Computed values

Compound & Symmetry & Method & Result \\
\hline
K2NiF4-type Ca2SiO4 & I4/mmm & r2SCAN & shortest Si–O bond length 1.78 Å; shortest Ca–O bond length 2.31 Å \\
HfNb2Mn & Immm & r2SCAN & shortest Nb–Mn bond length 2.69 Å; shortest Hf–Mn bond length 2.76 Å \\
C15H11ClN4 & P-1 & r2SCAN+rVV10 & shortest H–N bond length 1.03 Å; shortest C–H bond length 1.08 Å; shortest C–N bond length 1.29 Å; minimum C–C interatomic distance 1.37 Å; shortest C–Cl bond length 1.74 Å \\
Ba5Sb3O & I4/mcm & r2SCAN+rVV10 & shortest Ba–O bond length 2.50 Å; minimum Sb–Sb interatomic distance 3.50 Å; shortest Ba–Sb bond length 3.56 Å \\
LiBaPaSe3 & P21/m & r2SCAN+rVV10 & shortest Li–Se bond length 2.50 Å; shortest Pa–Se bond length 2.92 Å; shortest Ba–Se bond length 3.24 Å \\
CsHPo & Amm2 & r2SCAN+rVV10 & minimum H–H interatomic distance 0.75 Å; minimum Po–Po interatomic distance 3.23 Å; shortest Cs–H bond length 3.26 Å \\
Mg4In2Ga & Immm & r2SCAN & shortest Mg–Ga bond length 2.82 Å; shortest Mg–In bond length 3.08 Å \\
Sr2Pd4Ga3 & Cmce & r2SCAN & shortest Pd–Ga bond length 2.56 Å; shortest Sr–Pd bond length 3.03 Å \\